Calculated properties

Q: What does HSE06 give for iron cobalt arsenide (FeCoAs) in F-43m, no. 216?
A: The theoretical gap of one spin is 1.90 eV.

Task: estimate the r²SCANh result for magnesium tungsten oxide (MgWO4) in C2/m, no. 12.
Answer: energy of formation -2.59 eV/atom
As measured, MgWO4 (monoclinic, P2/c) has a formation enthalpy of -1533.9 kJ/mol (298 K).

Task: estimate the r2SCAN result for palladium boride (Pd4B) in C2/c, no. 15.
Answer: states at the Fermi level 0.28 per eV per atom

Task: estimate the HSE06 result for yttrium lead oxide (Y6Pb3O2) in I4/mmm, no. 139.
Answer: lowest optical phonon at the zone centre (negative if imaginary) 46.18 cm⁻¹

Q: What does r2SCAN give for gallium titanium nitride (GaTi3N2) in P6_3/mmc, no. 194?
A: The shear modulus is 127 GPa and the Young's modulus is 314 GPa.

Task: estimate the r2SCAN result for LaAu4InAl2 intermetallic in R-3m, no. 166.
Answer: quadrupole coupling size (In) 16.8 MHz, highest NQR line (In) 2.80 MHz, field gradient Vzz (Al) 3.47 ×10²¹ V/m², field gradient's asymmetry (Al) 0.00, quadrupole coupling size (Al) 12.3 MHz and highest NQR line (Al) 3.69 MHz

Q: What does r²SCAN with spin–orbit coupling give for ZrS2I2 in P-1, no. 2?
A: The valence spin splitting is 0.00 meV, the valence spin splitting coefficient α is 0.00 eV Å, the conduction spin splitting is 0.00 meV and the conduction spin splitting coefficient α is 0.00 eV Å.

Q: What does r2SCAN give for Sc8CSe4S3 in R-3m?
A: The mean Bader basin volume (Sc) is 10.9 Å³, the mean Bader basin volume (C) is 19.8 Å³, the mean Bader basin volume (Se) is 28.5 Å³ and the mean Bader basin volume (S) is 24.6 Å³.

Task: estimate the PET-OMat-S (machine-learned potential) result for Rh2Sn3Pb in Fmm2.
Answer: energy of formation -0.31 eV/atom

Task: estimate the HSE06 result for a V_Ca center in strontium calcium oxide (SrCa5O6) in C2/m, no. 12 (4g site at (0, 0.33, 0)).
Answer: transition level above valence band (+2/+1) 0.44 eV, transition level below conduction band (+2/+1) 4.75 eV, transition level above valence band (+1/-1) 0.50 eV, transition level below conduction band (+1/-1) 4.70 eV, transition level above valence band (-1/-2) 0.88 eV and transition level below conduction band (-1/-2) 4.32 eV

Task: estimate the r²SCAN with HSE06's shift result for amorphous Zn65In35 oxide (remark: a learned potential made the glass).
Answer: refractive index at 633 nm 2.170

Q: What does r²SCAN+rVV10 give for Ba2CuAgP2 in P-6m2?
A: The states at the Fermi level per eV per atom of its element (Ba 5d) is 0.065, the states at the Fermi level per eV per atom of its element (Cu 3d) is 0.002, the states at the Fermi level per eV per atom of its element (Ag 4d) is 0.006 and the states at the Fermi level per eV per atom of its element (P 3p) is 0.016.

Task: estimate the r2SCAN result for MnIrPtGa in I-4m2.
Answer: plasma frequency 3.50 eV, rms Fermi velocity 5.73 ×10⁵ m/s, resistivity times mean free path 24.5 ×10⁻¹⁶ Ω m², lowest plasma frequency 3.03 eV, highest plasma frequency 4.29 eV and resistivity times mean free path along best axis 17.2 ×10⁻¹⁶ Ω m²

Q: What does r2SCAN give for InBi on GaP(110)?
A: The interface energy is 0.59 J/m².

Task: estimate the r²SCAN+rVV10 result for sodium lead hafnium selenide (Na2Pb3HfSe6) in C2/m, no. 12.
Answer: energy above hull 33 meV/atom, cohesive energy 3.94 eV/atom, density 6.95 g/cm³ and formation energy with spin-orbit coupling -1.010 eV/atom

Q: What does r2SCAN give for ScHfAu2Ga2 intermetallic in P-6m2, no. 187?
A: The field gradient Vzz (Sc) is -1.55 ×10²¹ V/m², the field gradient's asymmetry (Sc) is 0.00, the quadrupole coupling size (Sc) is 8.25 MHz, the highest NQR line (Sc) is 1.77 MHz, the field gradient Vzz (Hf) is -9.61 ×10²¹ V/m² and the field gradient's asymmetry (Hf) is 0.00.

Task: estimate the r²SCAN+rVV10 result for La5AuS4 in C2/m.
Answer: nearest neighbours (La–S) 2.92 Å and nearest neighbours (La–Au) 3.04 Å

Task: estimate the LDA result for MnRhNiAl intermetallic in Pmmm, no. 47 (remark: without LO-TO splitting).
Answer: top optical phonon 365 cm-1

Task: estimate the PBEsol result for UIrSi in Pnma (+1% biaxial strain in the (001) plane).
Answer: density of states within about 0.4 eV of the Fermi level 1.731 states/eV per atom, spin polarisation near the Fermi level 42.10 %, largest spin moment on one atom 0.981 μB, energy relative to the unstrained cell 2.012 meV/atom and mean in-plane stress, positive in tension 1.824 GPa

Q: What does r2SCAN give for zirconium gallium tin carbide (Zr4GaSnC2) in P-6m2, no. 187?
A: The energy of formation is -0.90 eV/atom.

Q: What does r²SCAN+rVV10 give for amorphous Si0.79Al0.21OxNy (N/(N+O) = 0.21) (remark: a learned potential made the glass)?
A: The electronic dielectric constant is 2.68 and the static dielectric constant is 5.92.

Task: estimate the r2SCAN result for Sr2Pt3Sn intermetallic in R-3m, no. 166.
Answer: electrons per atom (filled shells, Pt 5d) 9.2, band centre from the Fermi level (filled shells, Pt 5d) -3.21 eV, electrons per atom (filled shells, Sn 5s) 1.5, band centre from the Fermi level (filled shells, Sn 5s) -8.07 eV, electrons per atom (filled shells, Sn 5p) 3.1 and band centre from the Fermi level (filled shells, Sn 5p) -3.50 eV

Task: estimate the r2SCAN result for Sc20Si12C in P2/m.
Answer: elastic constant (C44) 84.1 GPa, elastic constant (C55) 71.7 GPa, elastic constant (C66) 72.2 GPa, elastic constant (C15) 0.0 GPa, elastic constant (C25) 0.9 GPa and elastic constant (C35) -0.2 GPa

Q: What does r2SCAN give for Sr4Ti5Si4O22 in C2/m?
A: The strongest infrared line is 237 cm-1, the strongest infrared line's intensity is 5783 km/mol, the total infrared intensity is 43413 km/mol and the highest polar longitudinal frequency is 1147 cm-1.

Q: What does r2SCAN give for GdCoGa2 intermetallic in Cmmm, no. 65?
A: The rms displacement along one axis at 0 K (Gd) is 0.037 Å, the rms displacement along one axis at 0 K (Co) is 0.043 Å and the rms displacement along one axis at 0 K (Ga) is 0.043 Å.

Task: estimate the HSE06 result for C22H28MnN4O6 in P-1.
Answer: theoretical band gap 3.77 eV

Task: estimate the r2SCAN result for Ba2Mg15Zn2 intermetallic in R-3m, no. 166.
Answer: colour CIELAB (L*) 91, colour CIELAB (a*) 1, colour CIELAB (b*) 1 and colour CIELAB (C*) 1

Task: estimate the r2SCAN result for CsNi(CN)2Cl in I4/mmm, no. 139.
Answer: rms displacement along one axis at 298 K (Cs) 0.182 Å, rms displacement along one axis at 298 K (Ni) 0.118 Å, rms displacement along one axis at 298 K (C) 0.126 Å, rms displacement along one axis at 298 K (N) 0.142 Å and rms displacement along one axis at 298 K (Cl) 0.151 Å

Task: estimate the r2SCAN result for TaNbNiRh intermetallic in P4mm, no. 99.
Answer: shear modulus 76.5 GPa, Young's modulus 206 GPa, Poisson ratio 0.35, density 11.9 g/cm³, hydrostatic bulk modulus 222 GPa and universal anisotropy index 1.1

Q: What does r2SCAN give for hafnium cobalt carbide (Hf3CoC) in Cmcm, no. 63?
A: The electrons per atom (filled shells, Hf 5d) is 3.0, the band centre from the Fermi level (filled shells, Hf 5d) is -2.14 eV, the electrons per atom (filled shells, Co 3d) is 7.8, the band centre from the Fermi level (filled shells, Co 3d) is -1.91 eV, the electrons per atom (filled shells, C 2p) is 3.4 and the band centre from the Fermi level (filled shells, C 2p) is -3.07 eV.

Task: estimate the r2SCAN result for Zr2TiIr3 intermetallic in Immm, no. 71.
Answer: elastic constant (C44) 106 GPa, elastic constant (C55) 53.7 GPa and elastic constant (C66) 108 GPa

Task: estimate the derived from AMSET without the carriers' screening of phonons (r²SCAN's bands fitted to HSE06's, with spin-orbit coupling), and from the phonons' Boltzmann equation (r²SCAN) result for ScSbTe3 in Fddd, no. 70 (temperature: 300).
Answer: peak figure of merit with holes at 600 K for the lattice scaled from 300 K 0.39